{"formula": "B2 PdBe", "xc": "DFT (r2SCAN)", "unit cell volume (Z = 1) [Å³]": 22.26, "volume per atom [Å³]": 11.13}
{"formula": "MoAl4", "sg": "R-3m", "xc": "DFT (r2SCAN)", "unit-cell volume (hexagonal axes, 15 atoms) [Å³]": 237.5}
{"formula": "Li2NiZnAs2", "sg": "P-4m2", "xc": "r2SCAN+rVV10", "volume of the conventional unit cell (6 atoms) [Å³]": 93.54}
{"formula": "ScZr2OsCu2", "sg": "P4/mmm", "xc": "DFT (r2SCAN)", "cell volume [Å³]": 103.7, "number of atoms in the cell": 6}
{"formula": "BaAl2S4", "sg": "I422", "xc": "DFT-PBEsol", "volume of the unit cell [Å³]": 345.5, "number of atoms in the cell": 14}
{"formula": "Sr12Pb4Po3Te13", "sg": "Im-3m", "xc": "r2SCAN+rVV10", "cell volume V (Z = 2) [Å³]": 2363}
{"formula": "Sc3In2Ga3BAl3N12", "sg": "P3", "xc": "r2SCAN+D3(BJ)-ATM", "unit cell volume [Å³]": 283.8, "number of atoms in the cell": 24}
{"formula": "RbLaF4", "sg": "Pnma", "xc": "DFT (r2SCAN)", "cell volume V [Å³]": 402.5, "number of atoms in the cell": 24, "volume per atom [Å³]": 16.77}
{"formula": "HfZn3AlGa2", "sg": "C2/c", "xc": "DFT-PBEsol", "unit-cell volume (28 atoms) [Å³]": 488.9}
{"formula": "In2Al3N4Sb", "sg": "R3m", "xc": "SevenNet-l3i5 (machine-learned potential)", "remark": "doubtful: it relaxed to a cell whose proportions differ from the given one's by over 8%", "volume of the unit cell (hexagonal axes, Z = 3) [Å³]": 461.4}
{"formula": "Ni3In7", "sg": "Im-3m", "xc": "DFT (r2SCAN)", "conventional cell volume [Å³]": 775.6, "number of formula units Z": 4}
{"formula": "Ba8Ga3", "sg": "C2/m", "xc": "r2SCAN+rVV10", "unit cell volume [Å³]": 922.2, "number of formula units Z": 2}
{"formula": "NbVO4", "sg": "I41md", "xc": "r2SCAN+rVV10", "unit cell volume (Z = 4) [Å³]": 262.6}
{"formula": "K2NiF4-type Rb2MgF4", "xc": "DFT (r2SCAN)", "conventional cell volume [Å³]": 226.4, "number of atoms in the cell": 14}
{"formula": "InAlBi2", "sg": "R3m", "xc": "PET-MAD-S 1.6 (machine-learned potential)", "volume of the conventional unit cell (hexagonal axes) [Å³]": 845.2, "number of formula units Z": 6}
{"formula": "Cs2Sn2O3", "sg": "R-3m", "xc": "hybrid DFT (HSE06)", "unit-cell volume (hexagonal axes, 21 atoms) [Å³]": 558.2}